Simulation summary

compound, space group, case, method, remark, result, measured
beta-Ta, P42/mnm, "(110) surface, ending in 2 Ta over 2 Ta and 4 Ta", r2SCAN meta-GGA, -, γ_surf 2.8 J m-2, "Ta (bcc, Im-3m): mean surface energy = 2.8 J/m²"
tetragonal PbTl3Cl5, "P41, #76", -, r2SCAN+rVV10 and r2SCAN, signs depend on the cell's orientation, e14 coefficient -0.08 C m⁻²; e15 coefficient -0.32 C m⁻²; e31 coefficient -0.05 C m⁻²; e33 coefficient -0.66 C m⁻², -
rhombohedral Hg6MgSe5Te2, "R3m, #160", -, HSE06 hybrid DFT, -, volume 31 Å³ per atom, -
orthorhombic MgCaSrP2, "Cmc21, #36", -, r2SCAN+rVV10, -, Sr-projected ⟨ω_ph⟩ 107 cm^-1; Ca-projected ⟨ω_ph⟩ 186 cm^-1; Mg-projected ⟨ω_ph⟩ 257 cm^-1; P-projected ⟨ω_ph⟩ 230 cm^-1, -